Task: estimate the DFT-r2SCAN result for calcium chromate (I4_1/amd) (300 K).
Answer: lattice thermal conductivity within one 100 nm grain (a) 3.7 W/(m K), lattice thermal conductivity within one 100 nm grain (b) 3.7 W/(m K) and lattice thermal conductivity within one 100 nm grain (c) 5.0 W/(m K)

Q: What does r2SCAN+U give for BaMn2O9P2 (C2) (600 K)?
A: The lattice thermal conductivity within one 100 nm grain (a) is 2.1 W/(m K), the lattice thermal conductivity within one 100 nm grain (b) is 1.3 W/(m K) and the lattice thermal conductivity within one 100 nm grain (c) is 0.74 W/(m K).